Computed values

Crystal & Symmetry & Theory & Cell volume V (24 atoms) [Å³] \\
\hline
Ca3PtBi2 & Pnma & r2SCAN+rVV10 & 686.6 \\